DFT results

| Crystal | Symmetry | Theory | Plasma frequency of the majority-spin carriers [eV] | Fermi-level DOS of majority-spin electrons [per eV per atom] | Majority-spin electron–phonon coupling constant λ | Transport EPC parameter in the majority spin channel | Plasma frequency of the minority-spin carriers [eV] | Density of states at the Fermi energy in the minority spin channel [per eV per atom] |
|---|---|---|---|---|---|---|---|---|
| tetragonal GdRu2Si2 | I4/mmm, no. 139 | DFT (PBEsol) | 3.6 | 0.22 | 0.28 | 0.30 | 2.9 | 0.26 |